B2 YCd / vdW-DF2 / conventional cell volume (Z = 1): 54.97 Å³ / volume per atom: 27.49 Å³
TaIrCo4 (F-43m) / LDA (remark: doubtful) / conventional cell volume (Z = 4): 275.2 Å³ / volume per atom: 11.47 Å³